Calculated properties

Negative charge carriers (e⁻) in hexagonal SrZnSn (P63/mmc) was studied in HSE06 + spin-orbit coupling, where its maximum PF/τ at 300 K equals 20 ×10¹⁰ W/(m K² s), its maximum PF/τ at 600 K equals 57 ×10¹⁰ W/(m K² s) and its maximum PF/τ at 900 K equals 79 ×10¹⁰ W/(m K² s). Within r2SCAN+U, monoclinic NiV2O6 (C2/c) is found to have an average vibrational frequency of the nickel atoms of 200 cm-1, an average vibrational frequency of the vanadium atoms of 405 cm-1 and an average vibrational frequency of the oxygen atoms of 435 cm-1. Within r2SCAN, Sc3Cu2Au (P-3m1) is found to have a plasma energy ħω_p of 4.28 eV, a square root of the mean-square Fermi velocity of 4.56 ×10⁵ m/s, a ρλ of 12.8 ×10⁻¹⁶ Ω m², a lowest Drude plasma frequency of 4.20 eV, a maximum plasma energy ħω_p of 4.32 eV and a product of bulk resistivity and mean free path (ρ0λ) along the optimal axis of 12.7 ×10⁻¹⁶ Ω m². Within PBEsol, Ir6SnGe (P42/mcm) is found to have a ΔHf of 0.0 eV/atom. Within r2SCAN, trigonal In3AlAs4 (P3m1) (ε_biax = -0.75% in the (0001) plane) is found to have a cell volume per atom of 27 Å3/atom. hexagonal ZrIr3B4 (P63/m) was studied in r2SCAN, where its root-mean-square displacement of Zr along one axis at 0 K equals 0.032 angstrom, its root-mean-square displacement of Ir along one axis at 0 K equals 0.027 angstrom and its root-mean-square displacement of B along one axis at 0 K equals 0.060 angstrom. monoclinic YMo2SbO9 (C2/c) was studied in r2SCAN, where its bulk modulus B equals 53 GPa. Within r2SCAN, monoclinic Na2CdPt2O6 (C2/m) is found to have a distance to the convex hull of 36 meV per atom, a crystal binding energy relative to isolated atoms of 4.00 eV/atom, a mass per unit volume of 7.66 g/cc and a formation enthalpy with spin-orbit coupling of -1.139 eV/atom. V3Ni2Rh3 (Pmmm) was studied in r2SCAN, where its principal EFG component Vzz at the Ni site equals 0.65 ×10²¹ V/m², its ηQ(Ni) equals 0.76, its Ni quadrupolar coupling constant CQ (absolute value) equals 2.54 MHz and its highest Ni NQR frequency equals 1.39 MHz. rhombohedral ScSbO3 (R3m) was studied in r2SCAN, where its me* equals 0.63 m_0. Within MACE-MPA-0 (machine-learned potential), Ru2BC (P-6m2) (3 + 3 superlattice) is found to have a cell volume per atom of 10 Å3/atom. Within r2SCAN, tetragonal MnPt9Al2 (P4/mmm) (remark: metallic, and in good metals electrons carry most of the heat) is found to have a K/μ of 2.65, a longitudinal wave velocity of 4.54 km/s, a sound velocity vT (shear mode) of 2.28 km/s, a Debye sound velocity vD of 2.55 km/s, a Debye characteristic temperature of 310 K and a κph,min of 0.84 W m⁻¹ K⁻¹. Within r2SCAN, Cu8Zn3 (C2/m) is found to have a small-sphere absorption in water over the 400–700 nm range of 30 μm²/μm³ and a small-sphere absorption in water over the 700–1350 nm range of 0.51 μm²/μm³. Within r2SCAN, monoclinic Na3Tl2RuO6 (C2/m) is found to have a Ru-site μ_spin magnitude (incl. SOC) of 0.81 Bohr magnetons and a total spin mag. moment incl. SO coupling of 1.05 μB per formula unit. The complex formed by As-site Si and an As vacancy (Si_As–V_As) in cubic BAs (F-43m) was studied in HSE06 (remark: Si_As–v_As(-1) can rearrange into a lower defect; v_As(0) can rearrange into a lower defect), where its E_bind (energy cost of separating the pair) for Si_As′ + V_As^× -> (Si_As-V_As)′ equals 0.17 eV. Within AM05, cubic ZrSn6 (Fm-3m) is found to have an arithmetic mean of the Voigt and Reuss shear moduli of 15.94 GPa, a Hill Young's modulus EH of 44.25 GPa, a single-crystal elastic constant C11 of 75.74 GPa, a single-crystal elastic constant C12 of 61.23 GPa, a single-crystal elastic constant C44 of 26.78 GPa and a ν (Hill average) of 0.388.